{"compound": "Ba3Ni", "space_group": "Cmmm", "method": "r²SCAN+rVV10", "remark": "elastically unstable", "density ρ [g/cm^3]": 4.11}